ordered Hf$_{0.5}$Zr$_{0.5}$ in R$\bar{3}$m was studied in PBE, where its unit cell volume (hexagonal axes, 6 atoms) equals 137.4 Å³.
Within r2SCAN+rVV10, CoRb$_2$S$_2$ in Ibam is found to have a unit-cell volume of 551.8 Å³, a number of atoms in the cell of 20 and a volume per atom of 27.59 Å³.
Within PET-OMAD-S (machine-learned potential), AgLi in Fd$\bar{3}$m is found to have a unit-cell volume of 510.9 Å³ and a number of formula units Z of 16.
Lu$_3$LaO$_6$ in Cm was studied in PBEsol, where its unit cell volume (Z = 2) equals 270.9 Å³.
Cd$_5$S$_2$Se$_3$ in Imm2 was studied in PBEsol, where its cell volume equals 536.2 Å³ and its number of formula units Z equals 2.
HgSe in P4$_2$/mnm was studied in r2SCAN+rVV10, where its volume of the unit cell equals 244.2 Å³ and its number of atoms in the cell equals 8.
Ag$_6$SiGeTe$_8$ in Pm was studied in PET-OMAD-S (machine-learned potential), where its unit cell volume equals 477.6 Å³, its number of atoms in the cell equals 16 and its volume per atom equals 29.85 Å³.
Within HSE06, In$_2$Mg$_6$Ca in P4/mmm is found to have a volume of the conventional unit cell of 227.8 Å³ and a number of formula units Z of 1.
ordered Sn$_{0.5}$Ge$_{0.1}$Si$_{0.4}$ in R3m was studied in PBEsol, where its conventional cell volume (hexagonal axes) equals 812.2 Å³ and its number of atoms in the cell equals 30.
Within r2SCAN+rVV10, I-WCu$_2$Se$_4$ is found to have a cell volume of 328.7 Å³ and a number of atoms in the cell of 14.
Within r²SCAN, Zr2GaAl5 in Immm is found to have a cell volume V of 274.1 Å³, a number of formula units Z of 2 and a volume per atom of 17.13 Å³.
Fe$_{12}$Ce$_2$P$_7$ in P$\bar{6}$ was studied in r²SCAN, where its unit cell volume (21 atoms) equals 262.1 Å³ and its volume per atom equals 12.48 Å³.
Mn$_2$SeTe in P3m1 was studied in r²SCAN (remark: not the ground state), where its cell volume V equals 116.2 Å³ and its number of formula units Z equals 1.
Hf3Fe2IrSb3 in Imm2 was studied in PBE, where its unit cell volume (Z = 2) equals 358.0 Å³.
Within HSE06+D3, RbW2O4F5 in P2/c is found to have a volume of the unit cell of 353.8 Å³ and a number of formula units Z of 2.
Within r2SCANh, CdTe is found to have a unit cell volume (Z = 4) of 281.8 Å³ and a volume per atom of 35.22 Å³.
Au2Pb in Fd-3m was studied in r²SCAN, where its unit-cell volume (24 atoms) equals 521.1 Å³ and its volume per atom equals 21.71 Å³.
Within r²SCAN, LaOBr in P4/nmm is found to have a unit cell volume (6 atoms) of 130.9 Å³.
Nb$_7$Ge in Pm$\bar{3}$ was studied in r2SCAN+rVV10, where its volume of the conventional unit cell (Z = 1) equals 140.7 Å³ and its volume per atom equals 17.59 Å³.
Within r²SCAN, Zr$_2$ScN$_3$F$_2$ in Cmcm is found to have a unit cell volume (32 atoms) of 472.3 Å³.
SnGe$_2$S$_6$ in C2/c was studied in r2SCAN+rVV10, where its cell volume V (36 atoms) equals 876.6 Å³.
Al$_2$Ru$_3$Nb in P$\bar{3}$m1 was studied in PBE, where its conventional cell volume equals 86.25 Å³, its number of atoms in the cell equals 6 and its volume per atom equals 14.38 Å³.
Within HISS, La6Co2Mn in P-31m is found to have a unit cell volume of 282.3 Å³ and a number of atoms in the cell of 9.
NaNdTe2 in Fd-3m was studied in PBE, where its volume of the conventional unit cell equals 2164 Å³, its number of formula units Z equals 16 and its volume per atom equals 33.81 Å³.
Within PBE, MgGeN$_2$ in P$\bar{6}$m2 is found to have a unit cell volume of 45.35 Å³ and a number of formula units Z of 1.
Within PET-MAD-S 1.6+D3(BJ) (machine-learned potential), ordered AlP$_{0.75}$Sb$_{0.25}$ in R3m is found to have a unit cell volume (hexagonal axes) of 532.9 Å³ and a number of atoms in the cell of 24.
NiTlSe in C2/m was studied in PBEsol, where its volume of the unit cell (Z = 4) equals 252.5 Å³.
Within MACE-MPA-0 (machine-learned potential), Hg$_5$MgS$_3$Te$_3$ in P3m1 is found to have a cell volume V (12 atoms) of 380.0 Å³ and a volume per atom of 31.67 Å³.
In4BAs3Sb2 in Cm was studied in r²SCAN, where its cell volume V (20 atoms) equals 547.7 Å³ and its volume per atom equals 27.38 Å³.
Within PET-MAD-S 1.6 (machine-learned potential), NbTa$_2$SbO$_{10}$ in Amm2 is found to have a conventional cell volume of 476.7 Å³ and a number of atoms in the cell of 28.
Within PET-MAD-S 1.6 (machine-learned potential), Ga$_2$Sc$_2$Y$_3$N$_7$ in R$\bar{3}$m is found to have a unit cell volume (hexagonal axes) of 509.7 Å³ and a number of atoms in the cell of 42.
VAgF$_6$ in P4$_2$/mcm was studied in r²SCAN, where its unit cell volume equals 209.6 Å³ and its number of formula units Z equals 2.